Simulation summary

Antisite Bi on the Al sublattice in Bi<sub>2</sub>Al<sub>4</sub>O<sub>9</sub> [Pbam] (Wyckoff site 4e at 0, 0, 0.26, growth conditions giving the lowest defect formation energy) was studied in r²SCAN with HSE06 band edges (remark: further charges may be stable), where its energy of formation for net charge 0 with the electron chemical potential at the VBM equals 2.99 eV, its energy of formation for net charge -1 with the electron chemical potential at the VBM equals 6.34 eV and its energy of formation for net charge -2 with the electron chemical potential at the VBM equals 10.21 eV.